First-principles data

r2SCAN run on CrNbMo2W2C6 (Cm, no. 8), -2.4% (001) biaxial strain (remark: doubtful) finished: energy relative to the unstrained cell = 29.21 meV/atom
rVV10 run on Sn3HfSSe7 (P3m1, no. 156), +2.4% (0001) biaxial strain finished: energy relative to the unstrained cell = 9.793 meV/atom, mean in-plane stress, positive in tension = 2.381 GPa
MACE-MPA-0 (machine-learned potential) run on Fe3MnSi4 (R3, no. 146), +1.6% (0001) biaxial strain finished: energy relative to the unstrained cell = 6.121 meV/atom, mean in-plane stress, positive in tension = 5.388 GPa
PET-OMat-S (machine-learned potential) run on Na4UO5 (I4/m), +1.5% uniaxial strain along [001] finished: energy relative to the unstrained cell = 1.125 meV/atom, uniaxial stress, positive in tension = 1.734 GPa
rigid-ion Morse (force field) run on pyrite-type tin(IV) oxide, +2.25% [110]/[001] shear strain finished: energy relative to the unstrained cell = 2.139 meV/atom, shear stress = 2.734 GPa
GFN1-xTB (tight binding) run on AlInP2 (P-4m2, no. 115), +1.5% (110) biaxial strain finished: energy relative to the unstrained cell = 2.788 meV/atom, mean in-plane stress, positive in tension = 1.242 GPa
MACE-MPA-0 (machine-learned potential) run on wolframite-type MnMoO4 (P2/c), -0.75% biaxial strain in the (001) plane finished: energy relative to the unstrained cell = 0.781 meV/atom, mean in-plane stress, positive in tension = -1.390 GPa
GFN1-xTB (tight binding) run on Ga2In2BAs5 (I-4m2, no. 119), uniaxial strain ε = +3% along [110] finished: energy relative to the unstrained cell = 2.656 meV/atom, uniaxial stress, positive in tension = 1.349 GPa